crystal & space group & functional & remark & result \\
\hline
Y3Zn7Ga4 & C2/m & r2SCAN meta-GGA & - & net magnetic moment per f.u. 0.00 μB \\
Al₂HfN₃ & R3̄m, rhombohedral & r2SCAN meta-GGA & - & magnetic moment 0.00 μB/formula unit \\
RuCo₃ & R3̄m, rhombohedral & LAK & another spin order may be lower & total spin moment 6.62 μB per formula unit \\
1T-HfSe₂ & P3̄m1, trigonal & r2SCAN+rVV10 & - & total spin moment 0.00 μB per formula unit \\
CeAg2Cd & Fm-3m & DFT (PBEsol) & another spin order may be lower & magnetic moment 0.72 μB per formula unit \\
La4CoCu & P21/m & r2SCAN meta-GGA & - & net moment 0.00 μB/formula unit \\
Zn₃CoO₄ & Pmn2₁, orthorhombic & r2SCAN+U & - & net moment 0.00 μB/formula unit \\
MnCoIn & I4mm, tetragonal & DFT-LDA & another spin order may be lower & magnetic moment 4.11 μB/formula unit \\
H₂Se₄O₉ & P1, triclinic & r2SCAN+rVV10 & - & net magnetic moment 0.00 μB per formula unit \\
Sn(SCN)F & Pnma, orthorhombic & rev-vdW-DF2 & - & magnetic moment 0.00 μB/formula unit \\
SrY₂S₄ & Pnma, orthorhombic & r2SCANh & - & net magnetic moment 0.00 μB per formula unit \\
AcCuOS & P4/nmm, tetragonal & r2SCANh & - & magnetic moment per formula unit 0.00 μB \\
Mg₄Ce₂PtCu & Pm, monoclinic & mBEEF & another spin order may be lower & total magnetic moment per formula unit 2.46 μB \\
FeW₃ & Fm3̄m, cubic & HSE03 & another spin order may be lower & total spin moment 2.39 μB per formula unit \\
MoPt₂Se₄Te₂ & Cm, monoclinic & HSE06 hybrid DFT & another spin order may be lower & total magnetization 1.56 μB per formula unit \\
KGaSe₂ & C2/c, monoclinic & revTPSS & - & net magnetic moment 0.00 μB per formula unit \\
VRuO₃ & P1̄, triclinic & r2SCAN meta-GGA & another spin order may be lower & magnetic moment 1.0 μB per formula unit \\
Re2SiN3 & P-3m1 & r2SCAN meta-GGA & - & net moment 0.00 μB/formula unit \\
GdPdGa & Pnma, orthorhombic & DFT (PBE) & - & total magnetic moment 0.00 μB per formula unit \\
NiPtF₆ & R3̄, rhombohedral & B3LYP & - & total magnetic moment 2.0 μB per formula unit \\
Sc₄TiAsTe₂ & P2/m, monoclinic & PBEsol+SOC & not the ground state & total spin moment 2.98 μB/formula unit \\
LiMnFeO₃ & C222₁, orthorhombic & HSE06 hybrid DFT & - & net magnetic moment per f.u. 0.00 μB \\
CeAu₄Zn₂ & I4/mmm, tetragonal & DFT (PBEsol) & other calculations of this phase find no net moment & total spin moment per formula unit 0.55 μB \\
TlMnTe₂ & R3̄m, rhombohedral & r2SCAN meta-GGA & - & total spin moment per formula unit 4.1 μB \\